First-principles data

r²SCAN run on ordered Rb0.5K0.5InPb (space group P4mm, no. 99) finished: field gradient Vzz (Rb) = -0.35 ×10²¹ V/m², field gradient's asymmetry (Rb) = 0.00, quadrupole coupling size (Rb) = 1.14 MHz, highest NQR line (Rb) = 0.568 MHz, field gradient Vzz (K) = 0.40 ×10²¹ V/m², field gradient's asymmetry (K) = 0.00
r²SCAN run on Al2Sc (space group Cmmm, no. 65) finished: field gradient Vzz (Sc) = -0.56 ×10²¹ V/m², field gradient's asymmetry (Sc) = 0.58, quadrupole coupling size (Sc) = 2.96 MHz, highest NQR line (Sc) = 0.612 MHz
r²SCAN run on EuPd (space group Cmcm, no. 63) finished: field gradient Vzz (Eu) = -2.00 ×10²¹ V/m², field gradient's asymmetry (Eu) = 0.56, quadrupole coupling size (Eu) = 43.7 MHz, highest NQR line (Eu) = 12.4 MHz, field gradient Vzz (Pd) = 6.05 ×10²¹ V/m², field gradient's asymmetry (Pd) = 0.31
r²SCAN run on K4AgCd3F12 (space group Im-3m) finished: field gradient Vzz (Cd) = 6.51 ×10²¹ V/m², field gradient's asymmetry (Cd) = 0.00
r²SCAN run on GaH2Na3O9P2 (space group C2/m, no. 12) finished: field gradient Vzz (Ga) = 4.37 ×10²¹ V/m², field gradient's asymmetry (Ga) = 0.74, quadrupole coupling size (Ga) = 18.1 MHz, highest NQR line (Ga) = 9.84 MHz
r²SCAN run on In3MgPt4Sr2 (space group P-4m2, no. 115) finished: field gradient Vzz (Sr) = 0.73 ×10²¹ V/m², field gradient's asymmetry (Sr) = 0.92, quadrupole coupling size (Sr) = 5.37 MHz, highest NQR line (Sr) = 0.830 MHz, field gradient Vzz (Mg) = 0.95 ×10²¹ V/m², field gradient's asymmetry (Mg) = 0.00
r²SCAN run on huntite-type B4Ga3NdO12 finished: field gradient Vzz (Ga) = -1.08 ×10²¹ V/m², field gradient's asymmetry (Ga) = 0.77, quadrupole coupling size (Ga) = 4.47 MHz, highest NQR line (Ga) = 2.45 MHz
r²SCAN run on Mg5TiZn6 (space group Cmmm, no. 65) finished: field gradient Vzz (Ti) = 1.64 ×10²¹ V/m², field gradient's asymmetry (Ti) = 0.78, quadrupole coupling size (Ti) = 9.79 MHz, highest NQR line (Ti) = 1.96 MHz
r²SCAN run on Ni4PdV5 (space group P4/mmm, no. 123) finished: field gradient Vzz (Pd) = 2.75 ×10²¹ V/m², field gradient's asymmetry (Pd) = 0.00, quadrupole coupling size (Pd) = 43.9 MHz, highest NQR line (Pd) = 13.2 MHz
r²SCAN run on LaSc2 (space group P-3m1) finished: field gradient Vzz (La) = -16.1 ×10²¹ V/m², field gradient's asymmetry (La) = 0.00, quadrupole coupling size (La) = 80.4 MHz, highest NQR line (La) = 17.2 MHz
r²SCAN run on Co2Fe5 (space group I4/mmm, no. 139) finished: field gradient Vzz (Co) = -0.41 ×10²¹ V/m², field gradient's asymmetry (Co) = 0.00, quadrupole coupling size (Co) = 4.21 MHz, highest NQR line (Co) = 0.902 MHz
r2SCAN+rVV10 run on PtS4Sb (space group C2/m, no. 12) finished: field gradient Vzz (Sb) = 6.72 ×10²¹ V/m², field gradient's asymmetry (Sb) = 0.47, quadrupole coupling size (Sb) = 88.2 MHz, highest NQR line (Sb) = 25.5 MHz